Simulation summary

| Compound | Symmetry | Case | Method | Remark | Result |
|---|---|---|---|---|---|
| amorphous Co–Ni–Hf–Ta (49 at.% Co, 27 at.% Ni, 16 at.% Hf and 8 at.% Ta) | - | - | r2SCAN | a learned potential made the glass; this method failed its lab check | lattice component of the thermal conductivity at 300 K 0.58 W/m·K |
| Ni2SbTe2 | #194 | - | r2SCAN+rVV10 | - | theoretical E_gap with SO coupling 0.00 eV |
| TiWFe4 | #216 | - | r2SCAN | - | free-carrier plasma energy without interband screening 3.62 eV; lowest plasmon energy 9.64 eV; solar absorptivity of the opaque material 39 %; daylight transmittance of a 10 nm film 14 %; mean imaginary part of the interband dielectric function from 800 to 2500 nm 49 |
| MnAl2Te4 | #62 | - | r2SCAN+rVV10 | - | formation enthalpy -0.53 eV/atom |
| Ni4Cu3Al | #139 | (100) surface plane, d_slab = 7.2 Å | HSE06 | - | vacuum work function 4.65 eV |
| MgZn4(Se2O4)(Se2O5)2(SeO3)2 | #1 | - | r2SCAN shifted to the HSE06 gap | - | absorption threshold for vertical transitions at α = 1 μm⁻¹ 3.32 eV; theoretical absorption onset relative to the band gap 0.03 eV; absorption threshold for vertical transitions at α = 10 μm⁻¹ 4.77 eV; absorption coefficient at 589 nm from direct transitions 0.00 per μm; maximum theoretical PV efficiency for a 0.5-micrometer-thick absorber (direct absorption only) 2.0 % |
| ScTa6C3S6 | #12 | - | r2SCAN | - | ρλ product along the least favorable axis 151 ×10⁻¹⁶ Ω m² |
| C16H15N3O4 | #2 | - | HSE06 | - | theoretical smallest valence-to-conduction band separation at the same k-point 3.28 eV; theoretical E_gap with SO coupling 3.26 eV |